Calculated properties

[r²SCAN] Y3GeS2 (P3_112): formation enthalpy = -1.95 eV per atom
[r²SCAN] WCaON2 (Pmc2_1): formation enthalpy = -1.57 eV per atom
[r²SCAN] PaCmO4 (R-3m): formation enthalpy = -3.88 eV per atom
[r2SCAN+rVV10+SOC] CsBa2F5 (I4/mmm): formation enthalpy = -3.74 eV per atom
[SG4] CuTi6Te2 (P-62m): formation enthalpy = -0.43 eV per atom
[r2SCAN+rVV10] YPu2Br6 (C2/m): formation enthalpy = -1.82 eV per atom
[optB86b-vdW] Sc2Ge2Se7 (C2/m) (remark: doubtful: it includes the strain energy of another functional's geometry): formation enthalpy = -0.68 eV per atom
[r²SCAN] BiCsO2 (C2/c): formation enthalpy = -1.45 eV per atom
[DFT-LDA] AlZn2Au8 (C2/m) (remark: doubtful: it includes the strain energy of another functional's geometry): formation enthalpy = -0.20 eV per atom
[r2SCAN+SOC] SnTl2ZnAs4 (I-42m): formation enthalpy = -0.10 eV per atom
[optB88-vdW] GaZn3La4 (R-3m) (remark: doubtful: it includes the strain energy of another functional's geometry): formation enthalpy = -0.42 eV per atom
[r²SCAN] Fe8Co (I4/mmm): formation enthalpy = -0.06 eV per atom
[r²SCAN] Rh5Ag2 (I4/mmm): formation enthalpy = 0.09 eV per atom
[rev-vdW-DF2] Na2N (Fmmm): formation enthalpy = 0.01 eV per atom
[PBEsol+D3(BJ)] InB3P2As2 (Amm2) (remark: doubtful: it includes the strain energy of another functional's geometry): formation enthalpy = 0.20 eV per atom
[optB88-vdW] Pb2InYO7 (Imma) (remark: doubtful: it includes the strain energy of another functional's geometry): formation enthalpy = -1.63 eV per atom